AuHI (Fmmm) by r²SCAN+rVV10 -> electron mass (along a) 0.32 m_e, electron mass (along c) 0.50 m_e, electron mass (along b) 1.1 m_e